Calculated properties

According to SCAN, NiAu2 (Cmcm) (remark: doubtful) has an electronic DOS in a window of about ±0.4 eV centered on the Fermi energy of 1.089 states/eV per atom. At the vdW-DF-cx level, CuIr2Zr (P4/mmm, tetragonal) (remark: doubtful: the average over energy may be far from the value at the Fermi level itself, and can even change the other way) shows an electronic DOS in a window of about ±0.4 eV centered on the Fermi energy of 0.726 states/eV per atom. According to HISS, the C_N defect in Zr4PN2 (Cmcm, orthorhombic) (1 out of 8) has an electronic DOS in a window of about ±0.4 eV centered on the Fermi energy of 0.315 states/eV per atom. According to vdW-DF-cx, Ti4PtNiAl6 (Imm2) (+1% biaxial strain in the (001) plane, other dimensions held) has an electronic DOS in a window of about ±0.4 eV centered on the Fermi energy of 0.722 states/eV per atom. At the HSEsol level, Zr6FeAs2 (P31m) shows an electronic DOS in a window of about ±0.4 eV centered on the Fermi energy of 0.651 states/eV per atom. According to r2SCAN, ScZrCoZn (P4mm) has an electronic DOS in a window of about ±0.4 eV centered on the Fermi energy of 0.628 states/eV per atom and a spin polarization near the Fermi level of 10.83 %. At the HSE03 level, the Hf_Sr defect (next to 2 Mg and 5 Zn) in ordered SrMg0.25Zn0.75 (Pmm2, orthorhombic) (1 out of 16) shows an electronic DOS in a window of about ±0.4 eV centered on the Fermi energy of 0.779 states/eV per atom. At the r2SCAN+rVV10 level, Y2Ge5 (Pmmn, orthorhombic) shows an electronic DOS in a window of about ±0.4 eV centered on the Fermi energy of 0.363 states/eV per atom.